First-principles data

| Crystal | Space group | Case | lab value | Functional | Result |
|---|---|---|---|---|---|
| Ho1 N2 Ta1 | P6_3/mmc, #194 | - | - | r2SCAN, harmonic | r2SCAN ratio of the top to the bottom of the first phonon gap (1 if gapless) 2.12; zero-point energy (ZPE) calculated with r2SCAN 66.0 meV atom⁻¹; r2SCAN vibrational entropy at 298 K 80.0 J/(mol K) |
| In4C4PH12ClF12 | F-43m, #216 | - | - | r2SCAN, harmonic | r2SCAN ratio of the top to the bottom of the first phonon gap (1 if gapless) 1.04; zero-point energy (ZPE) calculated with r2SCAN 147.4 meV atom⁻¹; r2SCAN vibrational entropy at 298 K 605 J/(mol K) |
| B2 C2 Lu1 | P4/mbm, #127 | - | - | r2SCAN, harmonic | r2SCAN ratio of the top to the bottom of the first phonon gap (1 if gapless) 1.13; zero-point energy (ZPE) calculated with r2SCAN 108.8 meV atom⁻¹; r2SCAN vibrational entropy at 298 K 71.0 J/(mol K) |
| Ge1 S1 | Cmcm, #63 | - | Ge1 S1 (orthorhombic, Pnma): standard entropy = 71 J/(mol K) | r2SCAN+rVV10, harmonic | r2SCAN ratio of the top to the bottom of the first phonon gap (1 if gapless) 1.17; zero-point energy (ZPE) calculated with r2SCAN 40.2 meV atom⁻¹; r2SCAN vibrational entropy at 298 K 63.2 J/(mol K) |
| Zn2VO4 | Imma | - | - | harmonic phonons (r2SCAN, with PBEsol+U's Born charges) | r2SCAN ratio of the top to the bottom of the first phonon gap (1 if gapless) 1.01; zero-point energy (ZPE) calculated with r2SCAN 63.5 meV atom⁻¹; r2SCAN vibrational entropy at 298 K 137.9 J/(mol K); harmonic phonon specific heat C_ph at 298 K using the r2SCAN functional 136.5 J/(mol K) |
| Cu1 Nb2 Si2 | P4/mbm, #127 | element: Cu | - | r2SCAN, harmonic | r2SCAN ratio of the top to the bottom of the first phonon gap (1 if gapless) 1.13; zero-point energy (ZPE) calculated with r2SCAN 42.9 meV atom⁻¹; r2SCAN vibrational entropy at 298 K 136.0 J/(mol K); average vibrational frequency of Cu (r2SCAN) 144 cm^-1; r²SCAN average force constant of copper 84 N/m; single-axis r.m.s. atomic displacement √⟨u²⟩ of Cu at T = 0 K (r2SCAN meta-GGA) 0.0446 Å |
| CsIrO4 | I41/a | - | - | harmonic phonons (r2SCAN, with PBEsol+U's Born charges) | r2SCAN ratio of the top to the bottom of the first phonon gap (1 if gapless) 1.7; zero-point energy (ZPE) calculated with r2SCAN 51.8 meV atom⁻¹; r2SCAN vibrational entropy at 298 K 222.0 J/(mol K); harmonic phonon specific heat C_ph at 298 K using the r2SCAN functional 121.8 J/(mol K) |
| N8 Si7 | Imm2, #44 | - | - | r2SCAN, harmonic | r2SCAN ratio of the top to the bottom of the first phonon gap (1 if gapless) 1.02; zero-point energy (ZPE) calculated with r2SCAN 107.4 meV atom⁻¹; r2SCAN vibrational entropy at 298 K 159 J/(mol K) |